Calculated properties

When L12 TiAl3 (Pm-3m) is calculated with r²SCAN, the modulus of rigidity (G) is 79 GPa and the Young's modulus E is 194 GPa. Experimentally, TiAl3 (D0_22, I4/mmm) has a Young's modulus of 215.7 GPa. Experimentally, TiAl3 (tI8, I4/mmm) has a shear modulus of 93 GPa (polycrystal, average of single-crystal constants).
We ran r²SCAN+rVV10 on Pm-3m ScRh3(100) on P4/nmm PrSF(001) and found that its shortest interatomic distance across the interface is 2.38 Å and its interface dipole Δ is 0.18 eV.
We ran HSE06 on Hg2Be3Se3Te2 (Cm) (+2% uniaxial strain along [010]) and found that its theoretical lowest direct bandgap is 1.503 eV, its strain-induced change in total energy is 2.076 meV/atom and its σ (uniaxial, tension positive) is 1.400 GPa.
When CdAl4Sb4S (R3m) is calculated with r²SCAN, the NLO coefficient d_powder is 44.2 pm/V, the maximum SHG coefficient d for parallel pump and harmonic polarizations is 64.8 pm/V and the Miller's delta is 0.080 pm/V.
When LaBiAl2O6 (R3) is calculated with HSE06, the theoretical lowest direct bandgap is 4.732 eV.
We ran r²SCAN+rVV10 on K3CeNp2Se6 (C2/m) and found that its electron effective mass m* is 0.86 m_0.
We ran PBEsol on Ta4AlSi (I422) and found that its DOS near E_F (about ±0.4 eV) is 0.611 states/eV per atom.
When the (100) surface of Ru2Ge3 (P-4c2) (ending in Ge over 2 Ru, from the bulk band edges) is calculated with r²SCAN, the E_vac − E_VBM is 4.58 eV.
When YAgSe2 (P-421m) is calculated with HSE06 + spin-orbit coupling, the Seebeck tensor component S_cc at 900 K without doping is -294 μV K⁻¹.
When Sn2SSe3 (Pmn21) is calculated with MGGAC, the theoretical bandgap is 1.55 eV.
When Ni3B (Pnma) is calculated with r²SCAN, the modulus of rigidity (G) is 89.5 GPa, the Young's modulus E is 240 GPa, the transverse contraction ratio is 0.34, the D_calc is 8.48 g/cm3, the bulk modulus is 251 GPa and the universal anisotropy is 0.54. Experimentally, Ni3B (Pnma) has a density of 8.19 g/cm³ (X-ray).
When NpTe3 (Cmcm) is calculated with r²SCAN+rVV10, the volume per atom is 30.9 Å³ per atom.
We ran r²SCAN on SrCaCuGa (Amm2) and found that its D_calc is 3.908 g/cm3, its average distance from each atom to its closest neighbor is 2.788 Å, its a-axis length is 4.373 Å, its unit-cell edge length b is 4.505 Å, its unit-cell parameter c is 11.26 Å and its avg. NN distance at the Cu site (2 neighbors) is 2.456 Å.
When CsYFe2Cl8 (P-1) is calculated with HSE06, the size of the largest magnetic moment inside any iron atomic sphere is 3.46 μ_B.
We ran r²SCAN with HSE06 band edges on Ta2Ni deposited on boron arsenide (001) (remark: this method failed its lab check) and found that its φ_Bn is 1.22 eV and its φ_Bp is 0.54 eV.
When MoZrSnSe6 (P312) is calculated with HSE06, the theoretical bandgap is 0.29 eV.
We ran r²SCAN on Sc3Ti4WN8 (C2/m) and found that its enthalpy of formation is -1.82 eV/atom.
We ran PET-OMat-S (machine-learned potential) on ZrNiCuAl (F-43m) and found that its speed of sound (longitudinal, polycrystalline) is 5.362 km s⁻¹, its transverse elastic wave velocity in the polycrystal is 2.517 km s⁻¹ and its Θ_D (elastic) is 344.6 K.
When NbNi2In (Fm-3m) is calculated with SOGGA, the DOS near E_F (about ±0.2 eV) is 0.638 states/eV per atom and the mean magnitude of the group velocity on the Fermi surface is 3.188 10⁵ m/s.
We ran r²SCAN+rVV10 on C4H7O3N (Pc) and found that its b-axis electron effective mass is 1.6 m_0, its effective mass of electrons at an angle of 11° to [101] is 4.3 m_0 and its effective mass of electrons at an angle of 17° to [10−1] is 6.9 m_0.
We ran r²SCAN on TaNb2W (F-43m) and found that its imaginary dielectric function ε_2 (interband only) at 0.5 eV is 31, its imaginary dielectric function ε_2 (interband only) at 0.75 eV is 12, its imaginary dielectric function ε_2 (interband only) at 1 eV is 8.2, its imaginary dielectric function ε_2 (interband only) at 1.25 eV is 10, its imaginary dielectric function ε_2 (interband only) at 1.5 eV is 14 and its imaginary dielectric function ε_2 (interband only) at 2 eV is 16.
We ran HSE06 on an Al–Y defect pair (Al_Zr–Y_Zr) in HZO (Pc) (an ordered alloy) and found that its defect magnetic moment μ in the q = 0 state is 0 μ_B and its defect magnetic moment μ in the q = -2 state is 0 μ_B.
We ran r²SCAN on Na5Dy4Si4O16F (I-4) and found that its enthalpy of formation is -3.22 eV/atom.
When FrAm(PO4)2 (C2/m) is calculated with r²SCAN, the effective density of states for holes at T = 300 K is 1e+20 cm⁻³, the separation of the two highest valence bands in the VBM spin channel is 0.14 eV and the energy distance to the opposite-spin VBM is 0.40 eV.